rhombohedral NaInSe₂ (space group R3̄m), As substitutional on Se / the study of a defect (r²SCAN+rVV10, along one configuration coordinate) / room-temperature spectral width of the acceptor emission 0.35 eV / defect Huang-Rhys factor S 21.0